DFT results

We ran r²SCAN+D3(BJ) on CsOsF6 [R-3m] and found that its unit cell volume (hexagonal axes) is 437.0 Å³, its number of atoms in the cell is 24 and its volume per atom is 18.21 Å³.
We ran DFT (r2SCAN) on PdGeSe [Pca21, orthorhombic] and found that its unit-cell volume (12 atoms) is 224.9 Å³ and its volume per atom is 18.74 Å³.
We ran DFT (r2SCAN) on CaPd3In2 [P63/mmc, hexagonal] and found that its unit cell volume is 232.4 Å³, its number of formula units Z is 2 and its volume per atom is 19.37 Å³.
When RhPdPt [Pmmn, orthorhombic] is calculated with DFT (r2SCAN), the unit cell volume (6 atoms) is 87.66 Å³.
When Ag (silver) [Fm-3m, cubic] is calculated with AM05, the cell volume is 66.56 Å³ and the number of atoms in the cell is 4.
When SbVBi2I2 [P-6m2, hexagonal] is calculated with PBE+D3(BJ), the unit cell volume (Z = 1) is 171.0 Å³.
We ran r²SCAN+rVV10 on CsBaF3 [R3c, rhombohedral] and found that its cell volume V (hexagonal axes) is 724.5 Å³ and its number of atoms in the cell is 30.
We ran DFT (r2SCAN) on Zr2MnIr2CoAl2 [P-4m2, tetragonal] (remark: doubtful) and found that its unit cell volume is 126.1 Å³ and its number of atoms in the cell is 8.